Simulation summary

compound; space group; case; functional; result
Sc3Hf; Pmmn, #59; -; hybrid DFT (HSE06); calculated bandgap energy 0.0 eV
Rb2ZnSnTe4; I-42m, #121; with the lattice vectors of Rb2CdSnTe4; DFT (LDA); calculated minimum vertical band gap 0.854 eV